Computed values

Ni2AuCd (P4/mmm) by PET-MAD-S 1.6 (machine-learned potential) -> unit cell volume 56.67 Å³, number of formula units Z 1
CaTiO3 (P4mm) by PET-OMAD-S (machine-learned potential) (remark: doubtful: it relaxed to a cell whose proportions differ from the given one's by over 8%) -> unit cell volume 58.36 Å³, number of atoms in the cell 5
ordered Mg3Ga0.5Al0.5 (Amm2) by r2SCAN -> unit cell volume 328.5 Å³, number of atoms in the cell 16
layered perovskite Sr2RuO4 (I4/mmm) by SevenNet-l3i5 (machine-learned potential) -> unit cell volume (Z = 2) 197.2 Å³
RuRh2Al3 (P4/mmm) by r2SCAN -> unit cell volume 79.21 Å³, number of atoms in the cell 6, volume per atom 13.20 Å³
Ca3SnPb2Te6 (C2/m) by HSE06 -> unit cell volume (24 atoms) 797.8 Å³, volume per atom 33.24 Å³
Sn5PbAs6 (Cm) by PET-MAD-S 1.6+D3(BJ) (machine-learned potential) -> unit cell volume 679.3 Å³, number of atoms in the cell 24
B1 InN by PET-OMat-S (machine-learned potential) -> unit cell volume (Z = 4) 104.8 Å³
Sr2PdGa3 (P-6m2) by PET-MAD-S 1.6 (machine-learned potential) -> unit cell volume 150.5 Å³, number of atoms in the cell 6
Zn4STe3 (R3m) by PET-OMat-S (machine-learned potential) -> unit cell volume (hexagonal axes) 651.8 Å³, number of formula units Z 3
HfSSe (P3m1) by PBE+D3(BJ) -> unit cell volume 68.55 Å³, number of atoms in the cell 3
Ba8IrAu3 (C222) by r2SCAN -> unit cell volume (Z = 2) 1159 Å³
KLaSn2O6 (Pmm2) by r2SCAN -> unit cell volume (10 atoms) 133.8 Å³
Bi4O3S3 (C2) by PBE+D3(BJ) -> unit cell volume 414.9 Å³, number of formula units Z 2, volume per atom 20.75 Å³
Y3CuNi2 (P4/mmm) by r2SCAN -> unit cell volume 118.0 Å³, number of formula units Z 1
NaBeAs (P63/mmc) by PET-MAD-S 1.6 (machine-learned potential) -> unit cell volume (Z = 2) 112.3 Å³